Calculated properties

Within r²SCAN, Mg2S4TeZn3 (R3m, #160) is found to have a unit-cell volume (hexagonal axes) of 677.8 Å³ and a number of formula units Z of 3. BCoO5Ru (P2_1, #4) was studied in r²SCAN+U, where its volume of the conventional unit cell equals 306.2 Å³, its number of atoms in the cell equals 32 and its volume per atom equals 9.570 Å³. Within r²SCAN+rVV10, As6S5 (P1, #1) is found to have a cell volume of 843.8 Å³ and a number of atoms in the cell of 33. Br6CsIrKRb (F-43m, #216) was studied in GGA-PBEsol, where its unit cell volume (Z = 4) equals 1345 Å³. Within r²SCAN+rVV10, As2PdS4 (P2_1/c, #14) is found to have a unit cell volume (14 atoms) of 305.9 Å³. Al3GaSrY (R3m, #160) was studied in r²SCAN, where its unit cell volume (hexagonal axes, Z = 3) equals 384.1 Å³ and its volume per atom equals 21.34 Å³. Within r²SCAN+rVV10, AsBa6Bi2Se (P2_1/c, #14) is found to have a unit cell volume (Z = 2) of 877.0 Å³. Mo3Ta4 (R3m, #160) was studied in EAM (force field), where its volume of the conventional unit cell (hexagonal axes) equals 353.9 Å³, its number of atoms in the cell equals 21 and its volume per atom equals 16.85 Å³. NaPd5Si2 (Immm, #71) was studied in r²SCAN, where its volume of the unit cell equals 263.7 Å³ and its number of atoms in the cell equals 16. Ba2FeRuO6 (Fm-3m) was studied in PBEsol+U, where its unit cell volume (Z = 4) equals 508.2 Å³. Within DFT-LDA, SSe3Sn6Te2 (Pm, #6) is found to have a cell volume V (Z = 1) of 323.1 Å³. Within rev-vdW-DF2, CdMg2O4Sn (Pmm2, #25) is found to have a unit cell volume of 133.3 Å³, a number of atoms in the cell of 8 and a volume per atom of 16.66 Å³. AlGaNi2Rh4 (P4/mmm, #123) was studied in r²SCAN, where its unit cell volume equals 103.4 Å³ and its number of formula units Z equals 1. Ba2AuCuAs2 (Amm2) was studied in r²SCAN+rVV10, where its volume of the unit cell (Z = 2) equals 312.2 Å³. Within GGA-PBEsol, BaO6Ru2Sr (P4/mmm, #123) is found to have a unit cell volume of 122.9 Å³, a number of formula units Z of 1 and a volume per atom of 12.29 Å³. GeO7SiY2 (Pm, #6) was studied in GGA-PBE, where its unit cell volume equals 300.7 Å³ and its number of atoms in the cell equals 22. Within GGA-PBEsol, Al9Ni2Sr (P6/mmm, #191) is found to have a conventional cell volume (Z = 1) of 208.9 Å³. PbSnTe2 (R-3m) was studied in r²SCAN, where its volume of the conventional unit cell (hexagonal axes, 24 atoms) equals 806.7 Å³. Within GGA-PBE, SeTeZn2 (R3m, #160) is found to have a volume of the conventional unit cell (hexagonal axes) of 322.2 Å³ and a number of formula units Z of 3. Within HSE, AsHf2Mg2Sb (Cmcm, #63) is found to have a conventional cell volume of 519.3 Å³ and a number of formula units Z of 4. MnPt2 (Immm, #71) was studied in GGA-PBE, where its conventional cell volume (6 atoms) equals 89.76 Å³. Within r²SCAN+D4, sulvanite Cu3S4V (P-43m, #215) is found to have a unit cell volume of 152.5 Å³, a number of atoms in the cell of 8 and a volume per atom of 19.06 Å³. C2Cl3Cs2NO5Ru (P-1, #2) was studied in r²SCAN, where its unit-cell volume equals 598.4 Å³ and its number of atoms in the cell equals 28. Al2NiZnZr2 (C2/m, #12) was studied in GGA-PBEsol, where its cell volume (12 atoms) equals 197.0 Å³ and its volume per atom equals 16.42 Å³. Within PET-OMat-S (machine-learned potential), BaCaCdP2 (Cmc2_1, #36) is found to have a unit cell volume of 540.9 Å³ and a number of atoms in the cell of 20. Within r²SCAN, CaMgNp2O8 (Cmmm, #65) is found to have a conventional cell volume (24 atoms) of 322.1 Å³ and a volume per atom of 13.42 Å³. Within rev-vdW-DF2, Pt2Se3Te3Ti (P3m1, #156) is found to have a unit-cell volume (9 atoms) of 213.0 Å³. In3La2Sn (Cm, #8) was studied in PET-OMAD-S (machine-learned potential), where its unit-cell volume (12 atoms) equals 331.0 Å³ and its volume per atom equals 27.58 Å³. In2Mg6Pt (P-62m, #189) was studied in MS1, where its unit cell volume (9 atoms) equals 191.2 Å³. Within GGA-PBEsol, BiPd6Ti (P4/mmm, #123) is found to have a conventional cell volume (Z = 1) of 125.1 Å³. Within r²SCAN+rVV10, Br4Cl3Nb3S (P3m1, #156) is found to have a unit cell volume of 263.7 Å³, a number of formula units Z of 1 and a volume per atom of 23.97 Å³. CdMg2Se5Zn2 (I-4m2, #119) was studied in HISS, where its volume of the unit cell equals 503.3 Å³ and its number of formula units Z equals 2.